{"compound": "cubic intermetallic WIrCoCu", "space_group": "#216", "method": "r²SCAN", "remark": "doubtful", "electronic DOS in a window of about ±0.2 eV centered on the Fermi energy [states/eV per atom]": 0.559, "max. atomic spin moment ms [Bohr magnetons]": 1.404}
{"compound": "triclinic Hf2MoO6 (hafnium molybdenum oxide)", "space_group": "#2", "method": "r2SCAN+U", "computed minimum direct energy gap [eV]": 1.57, "computed energy gap including spin-orbit interaction [eV]": 1.54}
{"compound": "rhombohedral Pb2Pt3O8 (lead platinum oxide)", "space_group": "#166", "method": "r²SCAN", "mass per unit volume [g/cc]": 9.73, "energy above the lowest-energy combination of other phases [meV atom⁻¹]": 50, "cohesive energy [eV per atom]": 4.32}
{"compound": "tetragonal Ta4GaP (tantalum gallium phosphide)", "space_group": "#124", "method": "r²SCAN", "EFG tensor eigenvalue Vzz for Ta [×10²¹ V/m²]": 11.2, "η of the EFG at Ta": 0.75, "magnitude of CQ(Ta) [MHz]": 859, "highest pure quadrupole resonance frequency of tantalum [MHz]": 173, "EFG tensor eigenvalue Vzz for Ga [×10²¹ V/m²]": 7.14, "η of the EFG at Ga": 0.00}
{"compound": "trigonal YbZn2Sb2 (ytterbium zinc antimonide)", "space_group": "#164", "method": "r2SCAN+rVV10", "modulus of rigidity [GPa]": 19.9, "Young's modulus (Y) [GPa]": 53.4, "Poisson's ratio (μ)": 0.34, "mass per unit volume [g/cc]": 7.40, "hydrostatic bulk modulus [GPa]": 55.0, "universal elastic anisotropy index": 0.64}
{"compound": "cubic NaAc3S4 (sodium actinium sulfide)", "space_group": "#221", "method": "r2SCAN+rVV10", "dNN(Ac–S) [Å]": 3.02, "dNN(Na–S) [Å]": 3.02}
{"compound": "tetragonal intermetallic ZrPtAu", "space_group": "#107", "method": "r²SCAN", "intraband plasma frequency [eV]": 4.56, "vF,rms [×10⁵ m/s]": 6.44, "figure of merit ρ0λ [×10⁻¹⁶ Ω m²]": 15.7, "ωp,min [eV]": 4.34, "ħω_p (max) [eV]": 4.67, "product of bulk resistivity and mean free path (ρ0λ) along the optimal axis [×10⁻¹⁶ Ω m²]": 15.5}
{"compound": "trigonal RbLiGeF6", "space_group": "#149", "method": "PBEsol+D3", "electron effective mass m* [m_0]": 0.67}
{"compound": "Ag3NpBr8", "space_group": "R-3m", "method": "r2SCAN+rVV10", "magnetic moment at the Ag site [Bohr magnetons]": -0.12, "magnetic moment at the Np site [Bohr magnetons]": 2.97}
{"compound": "amorphous Co50Ti50", "method": "r²SCAN", "remark": "a learned potential made the glass", "harmonic cV at 100 K [J/(g K)]": 0.266, "harmonic cV at 150 K [J/(g K)]": 0.353, "harmonic cV at 200 K [J/(g K)]": 0.397, "harmonic cV at 250 K [J/(g K)]": 0.420, "harmonic cV at room temperature [J/(g K)]": 0.433, "harmonic cV at 400 K [J/(g K)]": 0.448}
{"compound": "rhombohedral Au3VSSe3", "space_group": "#160", "method": "HSE12s", "computed minimum direct band gap [eV]": 1.639, "hole effective mass mh* harmonically averaged over directions [m_0]": 0.421, "isotropic shear modulus μ (Hill approximation) [GPa]": 15.46, "Young's modulus E in the Hill approximation [GPa]": 40.04, "elastic stiffness c11 [GPa]": 50.86, "elastic stiffness c12 [GPa]": 20.91}
{"compound": "trigonal Y2Se2Te", "space_group": "#164", "method": "r²SCAN", "softest optical mode frequency at q = 0 (negative if unstable) [1/cm]": 73.16}
{"compound": "Fe2ZrO5", "space_group": "Cmcm", "system": "neutral Fe vacancy, 48-atom cell", "method": "r²SCAN", "computed maximum gap around the Fermi energy [eV]": 0.711, "computed highest occupied to lowest unoccupied eigenvalue gap [eV]": 0.711}
{"compound": "orthorhombic NiPS", "space_group": "#31", "method": "r²SCAN", "EFG tensor eigenvalue Vzz for Ni [×10²¹ V/m²]": 1.58, "η of the EFG at Ni": 0.63, "magnitude of CQ(Ni) [MHz]": 6.20, "highest pure quadrupole resonance frequency of nickel [MHz]": 3.30, "EFG tensor eigenvalue Vzz for P [×10²¹ V/m²]": 6.82, "η of the EFG at P": 0.32}
{"compound": "Rb2MoI2Br4", "space_group": "C2/m", "method": "HSE", "largest sphere-integrated Mo moment magnitude [Bohr magnetons]": 1.50}
{"compound": "orthorhombic NaGe3P3", "space_group": "#26", "method": "HSE06 + spin-orbit coupling", "intrinsic Seebeck coefficient along the a axis at 900 K [μV/K]": -652, "undoped b-axis Seebeck coefficient at 900 K [μV/K]": -406, "undoped c-axis Seebeck coefficient at 900 K [μV/K]": -249}